Calculations on Sr<sub>3</sub>Ta<sub>6</sub>Si<sub>4</sub>O<sub>26</sub> [P-62m] (absolute temperature 300 K) with r2SCAN yield a phonon thermal conductivity (κ<sub>ph</sub>) of 1.5 W m⁻¹ K⁻¹, a lattice thermal conductivity without isotope scattering of 1.5 W m⁻¹ K⁻¹, a lattice thermal conductivity at a grain size of 100 nm of 1.4 W m⁻¹ K⁻¹, a lattice thermal diffusivity of 0.66 mm²/s, a volumetric specific heat at constant volume of 2.21 MJ/(m³ K) and a specific-heat-weighted anharmonic phonon linewidth in percent of frequency of 5.8.